With r2SCAN meta-GGA, we obtain for Ta2O5 (space group P2/m) an E_coh with spin-orbit coupling of 7.24 eV/atom. Experimentally, Ta2O5 (rhombic) has a cohesive energy of 7.1745 eV per atom (0 K).